Computed values

Al1 Cr1 Hf4 N2 [P6̄m2, #187]
functional: MACE-MPA-0 (machine-learned potential)
ΔH_f: -0.9 eV per atom

Ba2 O3 Sr1 [Cmcm, #63]
functional: mBEEF
ΔH_f: -2.8 eV per atom

Nb1 V5 [P3̄m1, #164]
functional: DFT (r2SCAN)
ΔH_f: 0.0 eV per atom

As1 Ge1 Mg1 P1 [I2₁2₁2₁, #24]
functional: r²SCAN-L
ΔH_f: -0.4 eV per atom

RuPtAgAl3 [Amm2]
functional: PET-MAD-S 1.6 (machine-learned potential)
ΔH_f: -0.5 eV per atom

Zr4NbHgCdTlB8 [P3m1]
functional: DFT (r2SCAN)
ΔH_f: -0.8 eV per atom

C₆H₈Cl₄N₄Pt [C2/c, #15]
functional: r²SCAN+rVV10
ΔH_f: -0.3 eV per atom

Pd2OF3 [Pm]
functional: DFT (r2SCAN)
ΔH_f: -1.1 eV per atom